Computed values

| crystal | symmetry | system | method | remark | result | measured |
|---|---|---|---|---|---|---|
| Ti2Zr2Se7Te | Pm | - | PBEsol+DMFT | - | electronic specific-heat coefficient γ 3.58 mJ/(mol K²) | - |
| amorphous 51GeO2-49TiO2 (mol%) | - | - | r²SCAN+rVV10 | a learned potential made the glass | vibrational entropy at 300 K 2.18 k_B per atom; zero-point energy per atom 77.6 meV per atom | - |
| Sr4IrO6 | R-3c | - | r²SCAN | - | heat capacity Cv at 50 K 47 J/(mol K); heat capacity Cv at 100 K 117 J/(mol K); heat capacity Cv at 200 K 198 J/(mol K); heat capacity Cv at 298 K 233 J/(mol K); heat capacity Cv at 600 K 263 J/(mol K); heat capacity Cv at 1000 K 270 J/(mol K) | - |
| TaWCo4 | P63mc | (10-10) slab, thickness t = 4.0 Å | PBEsol+DMFT | - | electronic specific-heat coefficient γ 81.36 mJ/(mol K²) | - |
| ThSi2-type BaGe2 | I41/amd | - | r²SCAN | - | distance to the convex hull 49 meV per atom; atomisation energy per atom 3.85 eV/atom; electronic density of states at the Fermi level N(EF) 0.37 per eV per atom; band value of the electronic specific heat coefficient 2.58 mJ/(mol K²); volumetric mass density 5.55 g/cm^3 | density 5.6 g/cm³ (alpha-ThSi2 type, high-pressure phase, measured density) |
| CaTaAsO6 | P-31c | - | r²SCAN | - | 50 K vibrational entropy 12.6 J/(mol K); 100 K vibrational entropy 40.5 J/(mol K); 200 K vibrational entropy 103.5 J/(mol K); 298 K vibrational entropy 161.1 J/(mol K); 600 K vibrational entropy 292.5 J/(mol K); 1000 K vibrational entropy 400.5 J/(mol K) | - |
| CaCd2As2 | P-3m1 | - | r²SCAN | - | heat capacity Cv at 50 K 52.0 J/(mol K); heat capacity Cv at 100 K 94.0 J/(mol K); heat capacity Cv at 200 K 115.5 J/(mol K); heat capacity Cv at 298 K 120.5 J/(mol K); heat capacity Cv at 600 K 123.5 J/(mol K); heat capacity Cv at 1000 K 124.5 J/(mol K) | - |
| KPdPu2Se4 | Cmcm | - | r²SCAN+rVV10 | - | distance to the convex hull 39 meV per atom; atomisation energy per atom 4.48 eV/atom; electronic density of states at the Fermi level N(EF) 0.52 per eV per atom; band value of the electronic specific heat coefficient 9.84 mJ/(mol K²); volumetric mass density 7.47 g/cm^3; formation enthalpy with spin-orbit coupling -1.520 eV/atom | - |
| FeBAs2O6 | C2/c | - | r²SCAN+U+rVV10 | - | 50 K vibrational entropy 18 J/(mol K); 100 K vibrational entropy 51 J/(mol K); 200 K vibrational entropy 120 J/(mol K); 298 K vibrational entropy 181 J/(mol K); 600 K vibrational entropy 320 J/(mol K); 1000 K vibrational entropy 439 J/(mol K) | - |
| InCrSe3 | Pnma | - | r²SCAN+rVV10 | - | heat capacity Cv at 50 K 40.5 J/(mol K); heat capacity Cv at 100 K 81.0 J/(mol K); heat capacity Cv at 200 K 110.0 J/(mol K); heat capacity Cv at 298 K 117.5 J/(mol K); heat capacity Cv at 600 K 123.0 J/(mol K); heat capacity Cv at 1000 K 124.0 J/(mol K) | - |
| Cu2CTe3 | P21/m | - | PET-MAD, harmonic, at constant volume, on a structure that the potential relaxed and DFT didn't | - | harmonic heat capacity at 298 K by a learned potential 130.2 J/(mol K) | - |
| TaNbO4 | R3m | - | PBEsol+DMFT | - | electronic specific-heat coefficient γ 11.592 mJ/(mol K²) | - |
| Nb4Ge3 | Pbam | - | PET-MAD, harmonic, at constant volume, on a structure that the potential relaxed and DFT didn't | - | harmonic heat capacity at 298 K by a learned potential 163.1 J/(mol K) | - |
| ScNi4 | C2/m | - | r²SCAN | - | distance to the convex hull 0.0 meV per atom; atomisation energy per atom 4.86 eV/atom; electronic density of states at the Fermi level N(EF) 0.80 per eV per atom; band value of the electronic specific heat coefficient 9.40 mJ/(mol K²); volumetric mass density 7.45 g/cm^3 | - |
| BaPdPbSn2 | I4mm | - | r²SCAN | - | distance to the convex hull 12 meV per atom; atomisation energy per atom 3.72 eV/atom; electronic density of states at the Fermi level N(EF) 0.37 per eV per atom; band value of the electronic specific heat coefficient 4.40 mJ/(mol K²); volumetric mass density 8.10 g/cm^3; formation enthalpy with spin-orbit coupling -0.628 eV/atom | - |
| TaO | Pm-3m | - | r²SCAN, harmonic | - | upper-to-lower edge frequency ratio of the lowest phonon band gap (r2SCAN, 1 if no gap) 1.26; vibrational zero-point energy at the r²SCAN level 57.2 meV per atom; S_vib(298 K, r2SCAN) 46.4 J/(mol K) | - |